Simulation summary

r2SCAN+rVV10 predicts that face-centered cubic Pt(100) on an orthorhombic LaLuO3(100) substrate (remark: this method failed a lab check: work of separation) has an interfacial work of separation of 1.92 J/m^2.

r2SCAN+rVV10 gives hexagonal CuScO2(11-20) on a cubic SrTiO3(100) substrate an interfacial work of separation of 1.59 J/m^2, a closest atomic contact across the interface of 2.06 Å and an interface dipole potential of 1.45 eV.

r2SCAN+rVV10 gives cubic Ir(111) on a 1T-PtTe2(0001) substrate an interfacial work of separation of 2.02 J/m^2, a closest atomic contact across the interface of 2.57 Å and a contact potential difference Φ(Ir) − Φ(PtTe2) of 1.15 eV.

r2SCAN+rVV10 predicts that rhombohedral GeTe(11-20) on a cubic Y2O3(110) substrate has an interfacial work of separation of 0.79 J/m^2, a closest atomic contact across the interface of 1.84 Å and an interface dipole potential of 1.96 eV.

r2SCAN+rVV10 gives P31c Si3N4(10-10) on Pm-3m SrMnO3(110) an interfacial work of separation of 3.35 J/m^2, a closest atomic contact across the interface of 1.63 Å and an interface dipole potential of 2.11 eV.

r2SCAN+rVV10 gives rhombohedral SrZrN2(10-14) on a rhombohedral B(01-12) substrate an interfacial work of separation of 2.61 J/m^2, a closest atomic contact across the interface of 1.52 Å and an interface dipole potential of -2.62 eV.

r2SCAN+rVV10 predicts that Fm-3m LaS(100) on Pm-3m YbIn(100) has an interfacial work of separation of 1.20 J/m^2, a closest atomic contact across the interface of 2.79 Å and a contact potential difference Φ(LaS) − Φ(YbIn) of -2.03 eV.

r2SCAN+rVV10 predicts that tetragonal ZnSiAs2(110) on a cubic KBr(100) substrate has an interfacial work of separation of 0.229 J/m^2, a closest atomic contact across the interface of 2.38 Å and an interface dipole potential of 1.19 eV.